| crystal | space group | method | specific heat capacity at 300 K [J g⁻¹ K⁻¹] |
|---|---|---|---|
| tetragonal Mn₃O₄ (trimanganese tetraoxide) | I4₁/amd, no. 141 | r2SCAN+U | 0.595 |
| YScO3 | Pnma | r²SCAN | 0.547 |